| Formula | Symmetry | Method | Result |
|---|---|---|---|
| GaInFeO₄ | Imma, no. 74 | r²SCAN+U | electrons per atom (filled shells, Fe 3d) 6.2; band centre from the valence band top (filled shells, Fe 3d) -3.36 eV; electrons per atom (filled shells, In 5s) 0.5; band centre from the valence band top (filled shells, In 5s) -6.60 eV; electrons per atom (filled shells, In 5p) 0.7; band centre from the valence band top (filled shells, In 5p) -5.03 eV |
| Sn₂Pt₉Pd | P4/mmm, no. 123 | r2SCAN meta-GGA | electrons per atom (filled shells, Pd 4d) 9.2; band centre from the Fermi level (filled shells, Pd 4d) -2.59 eV; electrons per atom (filled shells, Pt 5d) 9.0; band centre from the Fermi level (filled shells, Pt 5d) -3.34 eV; electrons per atom (filled shells, Sn 5s) 1.4; band centre from the Fermi level (filled shells, Sn 5s) -8.49 eV |
| SnScBa₂Se₅ | Cmc2₁, no. 36 | r²SCAN+rVV10 | electrons per atom (filled shells, Ba 5p) 6.0; band centre from the Fermi level (filled shells, Ba 5p) -13.54 eV; electrons per atom (filled shells, Sc 3d) 1.6; electrons per atom (filled shells, Sn 5s) 1.6; band centre from the Fermi level (filled shells, Sn 5s) -7.09 eV; electrons per atom (filled shells, Sn 5p) 2.0 |
| YRhNpO6 | P-31c | r²SCAN+U | electrons per atom (filled shells, Np 5f) 3.6; band centre from the valence band top (filled shells, Np 5f) -2.15 eV; electrons per atom (filled shells, O 2p) 4.7; band centre from the valence band top (filled shells, O 2p) -3.42 eV |
| OsGd₃O₇ | Amm2, no. 38 | r2SCAN meta-GGA | electrons per atom (filled shells, Gd 5d) 1.2; band centre from the valence band top (filled shells, Gd 5d) -3.57 eV; electrons per atom (filled shells, Gd 4f) 7.1; band centre from the valence band top (filled shells, Gd 4f) -3.33 eV; electrons per atom (filled shells, Os 5d) 5.2; band centre from the valence band top (filled shells, Os 5d) -4.39 eV |
| beta-ferrous molybdate | C2/m, no. 12 | r²SCAN+U | electrons per atom (filled shells, Fe 3d) 6.1; band centre from the valence band top (filled shells, Fe 3d) -3.55 eV; electrons per atom (filled shells, Mo 4d) 3.4; band centre from the valence band top (filled shells, Mo 4d) -5.78 eV; electrons per atom (filled shells, O 2p) 4.9; band centre from the valence band top (filled shells, O 2p) -4.32 eV |
| lithium manganese orthosilicate | Pc, no. 7 | r²SCAN+U | electrons per atom (filled shells, Mn 3d) 5.2; band centre from the valence band top (filled shells, Mn 3d) -1.85 eV; electrons per atom (filled shells, Si 3p) 0.9; band centre from the valence band top (filled shells, Si 3p) -4.81 eV; electrons per atom (filled shells, O 2p) 5.3; band centre from the valence band top (filled shells, O 2p) -3.26 eV |
| SrYbO₂H₂Br₂ | P3m1, no. 156 | r2SCAN meta-GGA | electrons per atom (filled shells, H 1s) 0.3; band centre from the valence band top (filled shells, H 1s) -9.47 eV; electrons per atom (filled shells, Br 4p) 5.5; band centre from the valence band top (filled shells, Br 4p) -5.81 eV |
| Fr₂CuCr₄O₁₄·2H₂O | P1̄, no. 2 | r²SCAN+U | electrons per atom (filled shells, H 1s) 0.3; band centre from the valence band top (filled shells, H 1s) -6.94 eV |
| chromium mononitride | Immm, no. 71 | r2SCAN meta-GGA | electrons per atom (filled shells, Cr 3d) 4.4; band centre from the valence band top (filled shells, Cr 3d) -2.81 eV; electrons per atom (filled shells, N 2p) 4.3; band centre from the valence band top (filled shells, N 2p) -4.52 eV |
| AlNi₂P | P2₁/c, no. 14 | r2SCAN meta-GGA | electrons per atom (filled shells, Ni 3d) 8.8; band centre from the Fermi level (filled shells, Ni 3d) -2.85 eV; electrons per atom (filled shells, Al 3p) 2.2; band centre from the Fermi level (filled shells, Al 3p) -4.50 eV; electrons per atom (filled shells, P 3p) 3.7; band centre from the Fermi level (filled shells, P 3p) -5.36 eV |
| HgSb2I6 | P-31m | r²SCAN+rVV10 | electrons per atom (filled shells, Hg 5d) 10; band centre from the valence band top (filled shells, Hg 5d) -5.56 eV; electrons per atom (filled shells, Sb 5s) 2.0; band centre from the valence band top (filled shells, Sb 5s) -9.27 eV; electrons per atom (filled shells, Sb 5p) 2.4; electrons per atom (filled shells, I 5p) 5.2 |
| MoCrK₂N₄ | P1, no. 1 | r2SCAN meta-GGA | electrons per atom (filled shells, N 2p) 4.1; band centre from the valence band top (filled shells, N 2p) -3.88 eV |
| PdYb₂Ge₆ | Amm2, no. 38 | r2SCAN meta-GGA | electrons per atom (filled shells, Yb 5d) 1.9; band centre from the Fermi level (filled shells, Yb 5d) -3.83 eV; electrons per atom (filled shells, Yb 4f) 13.7; band centre from the Fermi level (filled shells, Yb 4f) -0.34 eV; electrons per atom (filled shells, Pd 4d) 9.2; band centre from the Fermi level (filled shells, Pd 4d) -4.06 eV |
| BiRb₃O₃ | P2₁3, no. 198 | r2SCAN meta-GGA | electrons per atom (filled shells, Rb 4p) 6.0; band centre from the valence band top (filled shells, Rb 4p) -9.92 eV; electrons per atom (filled shells, Bi 6s) 1.4; band centre from the valence band top (filled shells, Bi 6s) -8.11 eV; electrons per atom (filled shells, Bi 6p) 1.8; band centre from the valence band top (filled shells, Bi 6p) -2.28 eV |
| Pd₉CoV₂ | P4/mmm, no. 123 | r2SCAN meta-GGA | electrons per atom (filled shells, V 3d) 3.7; band centre from the Fermi level (filled shells, V 3d) -2.02 eV; electrons per atom (filled shells, Co 3d) 7.5; band centre from the Fermi level (filled shells, Co 3d) -2.55 eV; electrons per atom (filled shells, Pd 4d) 9.3; band centre from the Fermi level (filled shells, Pd 4d) -3.02 eV |
| SnPb₂CaCl₈ | P2/m, no. 10 | r²SCAN+rVV10 | electrons per atom (filled shells, Cl 3p) 5.5; band centre from the valence band top (filled shells, Cl 3p) -2.60 eV |
| C₈H₈I₂ | P2₁/c, no. 14 | r²SCAN+rVV10 | electrons per atom (filled shells, C 2p) 3.1; electrons per atom (filled shells, H 1s) 0.7; band centre from the valence band top (filled shells, H 1s) -5.56 eV; electrons per atom (filled shells, I 5p) 5.1; band centre from the valence band top (filled shells, I 5p) -1.26 eV |
| kuksite (Pb₃Zn₃TeO₁₄P₂) | - | r2SCAN meta-GGA | electrons per atom (filled shells, P 3p) 1.0; band centre from the valence band top (filled shells, P 3p) -4.99 eV; electrons per atom (filled shells, Te 5s) 0.7; band centre from the valence band top (filled shells, Te 5s) -9.36 eV; electrons per atom (filled shells, Te 5p) 1.2; band centre from the valence band top (filled shells, Te 5p) -5.13 eV |
| C₈H₁₅N₃O₃S | P1̄, no. 2 | r²SCAN+rVV10 | electrons per atom (filled shells, N 2p) 3.1; band centre from the valence band top (filled shells, N 2p) -6.91 eV; electrons per atom (filled shells, S 3p) 3.8; band centre from the valence band top (filled shells, S 3p) -3.90 eV |
| AlGa₄Zn₂ | R3̄m, no. 166 | r2SCAN meta-GGA | electrons per atom (filled shells, Al 3p) 1.9; band centre from the Fermi level (filled shells, Al 3p) -4.91 eV |
| Fr3RbTe2O8 | P-3m1 | r2SCAN meta-GGA | electrons per atom (filled shells, Rb 4p) 6.0; band centre from the valence band top (filled shells, Rb 4p) -8.19 eV; electrons per atom (filled shells, Te 5s) 0.7; band centre from the valence band top (filled shells, Te 5s) -7.45 eV; electrons per atom (filled shells, Te 5p) 1.4; band centre from the valence band top (filled shells, Te 5p) -3.35 eV |
| Lu2OsPd | P4/mmm | r2SCAN meta-GGA | electrons per atom (filled shells, Pd 4d) 9.3; band centre from the Fermi level (filled shells, Pd 4d) -3.53 eV |
| V₂Zn₂Cu₃CsO₁₀Cl | C2, no. 5 | r²SCAN+U | electrons per atom (filled shells, Cs 5p) 6.0; band centre from the valence band top (filled shells, Cs 5p) -7.82 eV; electrons per atom (filled shells, Cu 3d) 9.2; band centre from the valence band top (filled shells, Cu 3d) -3.43 eV; electrons per atom (filled shells, Zn 3d) 9.9; band centre from the valence band top (filled shells, Zn 3d) -4.98 eV |